Computed values

Task: estimate the PBEsol result for CsLiTe (P4/nmm).
Answer: cell volume V (6 atoms) 202.7 Å³